| Compound | Symmetry | Functional | Result |
|---|---|---|---|
| Ni₂FeScC | P4/mmm, #123 | r2SCAN + SOC | orbital magnetic moment of iron with spins along c 0.045 μ_B |
| CrFe₂Ge | F4̄3m, #216 | r2SCAN + SOC | mL(Cr) with spins along the a direction -0.009 μ_B |
| Fe₃Mn | Pm3̄n, #223 | r2SCAN + SOC | mL(Mn) with spins along the a direction 0.004 μ_B; mL(Fe) with spins along the a direction 0.042 μ_B |
| CrS₆F₂ | C2/m, #12 | r2SCAN + SOC | orbital magnetic moment of chromium with spins along [1 0 −0.17] -0.039 μ_B |
| Ni₂CoCa₂ | Immm, #71 | r2SCAN + SOC | orbital magnetic moment of cobalt with spins along c 0.064 μ_B; orbital magnetic moment of nickel with spins along c 0.036 μ_B; mL(Co) with spins along the a direction 0.079 μ_B; mL(Ni) with spins along the a direction 0.026 μ_B |
| NiCoSi | Pnma, #62 | r2SCAN + SOC | orbital magnetic moment of nickel with spins along c 0.007 μ_B; mL(Co) with spins along the a direction 0.020 μ_B; mL(Ni) with spins along the a direction 0.007 μ_B |
| CoFe₅ | P2/m, #10 | r2SCAN + SOC | Co orbital magnetic moment (spin quantization axis along b) 0.068 μ_B |
| vacancy-ordered double perovskite Cs2TcCl6 | Fm-3m | r2SCAN + SOC | orbital magnetic moment of chlorine with spins along c 0.003 μ_B; mL(Cl) with spins along the a direction 0.003 μ_B |
| Pt₂Co | Pnma, #62 | r2SCAN + SOC | orbital magnetic moment of cobalt with spins along c 0.068 μ_B; mL(Co) with spins along the a direction 0.056 μ_B |
| PtCo₄Ti | F4̄3m, #216 | r2SCAN + SOC | mL(Ti) with spins along the a direction -0.008 μ_B; mL(Co) with spins along the a direction 0.046 μ_B; mL(Pt) with spins along the a direction 0.108 μ_B |
| GaFeZr₄ | P4/mcc, #124 | r2SCAN + SOC | orbital magnetic moment of zirconium with spins along c -0.003 μ_B; orbital magnetic moment of iron with spins along c 0.035 μ_B |
| K₂BaCuN₆O₁₂ | Fmmm, #69 | r2SCAN + SOC | mL(Cu) with spins along the a direction 0.017 μ_B; Cu orbital magnetic moment (spin quantization axis along b) 0.023 μ_B |
| Sc3Zr3FeSb2 | P-62m | r2SCAN + SOC | orbital magnetic moment of scandium with spins along c -0.002 μ_B; mL(Sc) with spins along the a direction -0.003 μ_B |
| NiFe₃ | P4/mmm, #123 | r2SCAN + SOC | orbital magnetic moment of nickel with spins along c 0.065 μ_B; mL(Ni) with spins along the a direction 0.060 μ_B |
| Fe₃Mo₂Si | P6₃/mmc, #194 | r2SCAN + SOC | orbital magnetic moment of iron with spins along c 0.049 μ_B; orbital magnetic moment of silicon with spins along c 0.002 μ_B |
| PdFe₃As₈ | P2/m, #10 | r2SCAN + SOC | Pd orbital magnetic moment (spin quantization axis along b) 0.004 μ_B |